Computed values

Bi3SnS6 (space group No. 36) / r2SCAN+rVV10 / unit cell volume (Z = 4) 1008 Å³
chalcopyrite CuGaTe2 / GGA-PBEsol / unit cell volume 429.0 Å³ / number of formula units Z 4
LiNiZnAl (space group F-43m) / r²SCAN / unit cell volume 197.1 Å³ / number of formula units Z 4 / volume per atom 12.32 Å³
thortveitite-type Mg2As2O7 (space group No. 12) / HSE / unit cell volume (Z = 2) 260.3 Å³ / volume per atom 11.83 Å³
Ti4Hf4CN7 (space group No. 38) / GGA-PBEsol / unit cell volume (Z = 2) 336.3 Å³
Al3GaP4 (space group No. 215) / GFN1-xTB (tight binding) / unit cell volume (8 atoms) 173.3 Å³
BaSrNb2O6 (space group No. 123) / r²SCAN / unit cell volume (10 atoms) 134.7 Å³
LaO (space group Fm-3m) / r²SCAN / unit cell volume (Z = 4) 136.0 Å³ / volume per atom 17.00 Å³